Simulation summary

rhombohedral BaHgO2 (R-3m) by r2SCAN meta-GGA -> unit cell volume (hexagonal axes) 286.0 Å³, number of atoms in the cell 12, volume per atom 23.83 Å³